Calculated properties

We ran r2SCAN0 on SnZr2C MAX phase (space group P6_3/mmc) and found that its unit cell volume (8 atoms) is 142.5 Å³.
When Al2Ga3InP6 (space group Pm) is calculated with SevenNet-l3i5 (machine-learned potential), the unit cell volume (12 atoms) is 260.0 Å³.
When Cr2MnTl2O6 (space group P2_1/c) is calculated with r2SCAN+rVV10, the unit cell volume (Z = 2) is 287.1 Å³.
We ran optB86b-vdW on AlInS2 (space group P3m1) and found that its unit cell volume is 99.84 Å³ and its number of formula units Z is 1.
We ran HSEsol+SOC on LaGa2Si2 (space group P-3m1) and found that its unit cell volume is 106.1 Å³, its number of atoms in the cell is 5 and its volume per atom is 21.22 Å³.
When ε-FeSi is calculated with r2SCAN meta-GGA, the unit cell volume (Z = 4) is 85.45 Å³ and the volume per atom is 10.68 Å³.
When CuLi2PS4 (space group I-42m) is calculated with r2SCAN meta-GGA, the unit cell volume is 292.0 Å³, the number of formula units Z is 2 and the volume per atom is 18.25 Å³.
When LiSbS3 (space group R3c) is calculated with DFT (PBE), the unit cell volume (hexagonal axes, 30 atoms) is 620.3 Å³.
We ran DFT-LDA on PbIrNb (space group F-43m) and found that its unit cell volume (Z = 4) is 241.5 Å³.
We ran r2SCAN+rVV10 on Li2CeS3 (space group Cmmm) and found that its unit cell volume (12 atoms) is 260.0 Å³.
When ReBa2H7 (space group Cm) is calculated with HSE06 hybrid DFT, the unit cell volume is 287.1 Å³ and the number of formula units Z is 2.
We ran DFT (PBE) on Ce2OsIr2Pd (space group C2/m) and found that its unit cell volume (Z = 2) is 223.0 Å³.
When TiWSSe3 (space group P3m1) is calculated with HSE06+D3(BJ), the unit cell volume (Z = 1) is 114.6 Å³.
We ran r2SCAN meta-GGA on ReZrSi (space group P-62m) and found that its unit cell volume (9 atoms) is 144.2 Å³.
We ran SCAN on Al2InSb3 (space group I-4m2) and found that its unit cell volume is 372.0 Å³ and its number of atoms in the cell is 12.
We ran DFT (PBEsol) on Cu3PtMg2 (space group R-3m) and found that its unit cell volume (hexagonal axes) is 261.4 Å³ and its number of formula units Z is 3.